DFT results

| compound | symmetry | method | result |
|---|---|---|---|
| monoclinic Nb11RuSi24 | C2, monoclinic | r2SCAN | cell volume 1049 Å³; number of atoms in the cell 72 |
| rhombohedral Pb4ZnSe2Te3 | R3m, rhombohedral | MACE-MPA-0 (machine-learned potential) | volume of the unit cell (hexagonal axes, 30 atoms) 960.4 Å³ |
| Ti6InPb | P-6m2 | LDA | unit-cell volume (8 atoms) 136.3 Å³; volume per atom 17.04 Å³ |
| cubic PbSi26C27 | F-43m, cubic | r2SCANh | unit cell volume 2270 Å³; number of atoms in the cell 216 |
| Rb2NaTcO4 | I-4 | r2SCAN | unit cell volume 292.5 Å³; number of formula units Z 2; volume per atom 18.28 Å³ |
| CsHoSnCl6 | P312 | r2SCAN+rVV10 | unit cell volume 324.2 Å³; number of formula units Z 1 |
| orthorhombic SnHfO4 | Cmmm, orthorhombic | rev-vdW-DF2 | volume of the unit cell (Z = 2) 151.1 Å³ |
| ZnTe | F-43m | PBEsol | unit cell volume 223.5 Å³; number of atoms in the cell 8 |
| trigonal Bi2In2Se5 | P-3m1, trigonal | r2SCAN+rVV10 | volume of the unit cell (9 atoms) 244.3 Å³ |
| Fr2Rb2V3F10 | I4/mmm | r2SCAN+U | unit cell volume 570.2 Å³; number of atoms in the cell 34 |
| VW3CN3 | P3m1 | PBEsol | unit cell volume 78.27 Å³; number of formula units Z 1 |
| monoclinic Cd2Zn4S2TeSe3 | C2, monoclinic | r2SCAN | cell volume 528.5 Å³; number of atoms in the cell 24 |
| rhombohedral Pt3Sn | R-3m, rhombohedral | PET-OMat-S (machine-learned potential) | cell volume V (hexagonal axes) 200.7 Å³; number of formula units Z 3; volume per atom 16.72 Å³ |
| Ba4ZnCd3O4S4 | Cm | PBEsol | volume of the unit cell 727.5 Å³; number of formula units Z 2 |
| γ-lithium aluminium oxide | - | PET-OMAD-S (machine-learned potential) | unit-cell volume 167.6 Å³; number of formula units Z 4 |
| NaCl-type potassium iodide | - | r2SCAN | cell volume V 356.8 Å³; number of formula units Z 4 |
| cubic HfRhBi | F-43m, cubic | r2SCAN | unit cell volume 259.6 Å³; number of formula units Z 4; volume per atom 21.63 Å³ |
| monoclinic HfGeSi4N8 | Pm, monoclinic | GFN1-xTB (tight binding) | volume of the unit cell 170.5 Å³; number of formula units Z 1 |
| tetragonal Mg2STe | I-42d, tetragonal | PET-OMAD-S (machine-learned potential) | cell volume 438.0 Å³; number of formula units Z 4 |
| Cu2FeAlO4 | P-3m1 | r2SCAN+U | unit cell volume 84.96 Å³; number of formula units Z 1; volume per atom 10.62 Å³ |
| rhombohedral GeSbAsTe | R3m, rhombohedral | r2SCAN+rVV10 | unit cell volume (hexagonal axes, 12 atoms) 323.9 Å³; volume per atom 26.99 Å³ |
| cubic perovskite caesium lead triiodide | - | PBE | unit cell volume 262.7 Å³; number of atoms in the cell 5 |
| B2 AuZn | - | LDA | cell volume (Z = 1) 29.54 Å³ |
| orthorhombic dicalcium stannide | Pnma, orthorhombic | r2SCAN | unit-cell volume (12 atoms) 383.0 Å³; volume per atom 31.92 Å³ |
| tetragonal VCrNi8 | P4/m, tetragonal | SevenNet-0 (machine-learned potential) | unit cell volume 109.3 Å³; number of atoms in the cell 10 |
| orthorhombic CaCoPt4AuSn | Pmmn, orthorhombic | r2SCAN | unit-cell volume 268.8 Å³; number of atoms in the cell 16 |
| hexagonal Sc6PdTe2 | P-62m, hexagonal | r2SCAN | cell volume 200.2 Å³; number of atoms in the cell 9; volume per atom 22.24 Å³ |
| W3Mo3Al2 | Pmm2 | PET-OMAD-S (machine-learned potential) | unit cell volume 120.3 Å³; number of atoms in the cell 8 |
| triclinic Mg2Zr5O12 | P-1, triclinic | r2SCAN | unit cell volume 444.6 Å³; number of atoms in the cell 38 |
| tetragonal Ti2Nb2WRu3 | P4mm, tetragonal | HSE06 | unit-cell volume (8 atoms) 122.3 Å³ |
| tetragonal CuAgI2 | P-4m2, tetragonal | PET-MAD-S 1.6+D3(BJ) (machine-learned potential) | unit cell volume (Z = 1) 121.0 Å³ |
| Ba16Hf7GeO32 | P4/mmm | r2SCAN | cell volume V 922.9 Å³; number of atoms in the cell 56 |